* SrBa2PbTe4 (space group P2/m): GGA-PBEsol mean distance between the barium site and the 6 closest atoms 3.439 Å